Computed values

RhZr3O (Cmcm, orthorhombic) by DFT (r2SCAN) => magnetic moment per formula unit 0.00 μB
Mn9CoGe4 (I222) by DFT (r2SCAN) => magnetic moment per formula unit 1.53 μB
Ti2ScN2 (P-3m1, trigonal) by r2SCAN+D4 => magnetic moment per formula unit 0.00 μB
NaSr4SnSe4 (I-4) by r2SCANh => magnetic moment per formula unit 0.00 μB
ScSrSi4N7 (P6_3mc, hexagonal) by DFT (r2SCAN) => magnetic moment per formula unit 0.00 μB
Cr2SiMoC4 (P3m1) by DFT (LDA) (remark: another spin order may be lower) => magnetic moment per formula unit 3.72 μB
RhLaSbO6 (P312, trigonal) by DFT (r2SCAN) => magnetic moment per formula unit 1.00 μB
CuLiS (F-43m, cubic) by r2SCAN+rVV10 => magnetic moment per formula unit 0.00 μB
YGeTe (P-3m1, trigonal) by r2SCAN+rVV10 => magnetic moment per formula unit 0.00 μB
YTaO4 (yttrium tantalate) (I4_1/amd, tetragonal) by r2SCAN+rVV10 => magnetic moment per formula unit 0.00 μB
Pt3CdO7 (R-3, rhombohedral) by DFT (r2SCAN) => magnetic moment per formula unit 0.00 μB
ZnNi3B2 (C2/m, monoclinic) by DFT (PBE) => magnetic moment per formula unit 0.00 μB
Ni20Ti3B6 (Fm-3m, cubic) by DFT (r2SCAN) => magnetic moment per formula unit 0.00 μB
Al2Hg2Cu3 (I4/mmm, tetragonal) by DFT (r2SCAN) => magnetic moment per formula unit 0.00 μB
Ce2Sr3BaO6 (C2, monoclinic) by hybrid DFT (HSE06) (remark: another spin order may be lower) => magnetic moment per formula unit 2.07 μB
RhRb2Cs2O4 (Cm, monoclinic) by WC (remark: another spin order may be lower) => magnetic moment per formula unit 3.00 μB